Simulation summary

Crystal, Symmetry, Case, Method, Remark, Result
La2Zn6Ga3, P-62m, -, DFT-r2SCAN, -, mean imaginary dielectric constant ε₂ due to interband transitions at wavelengths of 800 to 2500 nm 35
Si2O3NH, R3m, -, r2SCAN+rVV10, -, incompressibility 25 GPa
a-C92H8 (2.359 g/cm3), -, -, r2SCAN+rVV10, a learned potential made the glass, hydrostatic pressure 0.6 GPa
WSi2N4/TiNBr heterobilayer, -, -, HSE06 with r2SCAN's spin-orbit shift, "unreliable, as it has next to no gap", calculated bandgap of TiNBr 1.597 eV; calculated bandgap of WSi2N4 2.730 eV
Sc4InC2Sb, P-6m2, -, DFT-r2SCAN, -, Fermi-level density of states g(EF) in the presence of SOC 0.30 per eV per atom
Bi4V2O11, P-1, native vanadium interstitial, r2SCAN with HSE06 band edges, further charges may be stable, "E_ZPL (hole capture, initial charge +4) 2.16 eV; reorganisation energy λ for hole capture by a centre of charge +4 0.73 eV; average phonon energy for hole capture in charge state +4 76 meV; lower limit on the Huang–Rhys factor for hole capture by a center of charge +4 9.6; PL peak position for radiative hole capture by the +4 charge state 1.43 eV"
Ca2BiNbO6, Cmc21, -, DFT-r2SCAN, -, C11 136 GPa; C12 21.7 GPa; C13 46.3 GPa; C22 76.2 GPa; C23 34.8 GPa; C33 180 GPa
Ba2NbVO6, I4/mmm, -, PBEsol+DMFT at 600 K, -, "proportion of states on the magnetic ions at the poorer edge of the DMFT band gap, defined as 0 if the gap is absent or set by a broad band 80 %"
diamond cubic Si, Fd-3m, As on Si's site next to Ge on Si's site, DFT-HSE06, shallow levels aren't counted, only stable charge state 1 e
Ga4As3P, P-43m, "As vacancy, in the growth that favours it most", r2SCAN with HSE06 band edges, -, defect formation enthalpy with the Fermi energy at midgap 2.81 eV
CsNdO2, P63/mmc, -, DFT-r2SCAN, -, electron effective mass mn* (density of states) 1.2 mₑ; effective density of states at the conduction band edge at 300 K 3.4e+19 cm^-3; energy separation to the next conduction band 0.49 eV; hole eff. mass 3.1 mₑ; density-of-states mass md* for holes 5.6 mₑ; effective density of states in the valence band at 300 K 3.3e+20 cm^-3
KCo(SeO4)2, C2/m, -, r2SCAN+U, -, distance between the nearest selenium and oxygen atoms 1.61 Å; distance between the nearest potassium and oxygen atoms 2.81 Å
Ba2GdInSe5, Cmc2_1, -, r2SCAN+rVV10, -, electron mass parallel to the a-axis 0.18 mₑ; me*[001] 0.28 mₑ; electron effective mass along [010] 0.53 mₑ
NbRhTe4, Pmn2_1, -, r2SCAN+rVV10, -, average volume per atom 26.4 A^3/atom
Ga4Al2O9, P-3c1, at 600 K, DFT-r2SCAN, -, third-order anharmonic force in classically sampled thermal configurations as a percent of the harmonic force 17; 100 × τ_4ph⁻¹/τ_total⁻¹ for heat-carrying modes 8; coherence contribution to lattice thermal conductivity in percent 17
CaPb, P4/mmm, -, DFT-r2SCAN, -, incompressibility 39 GPa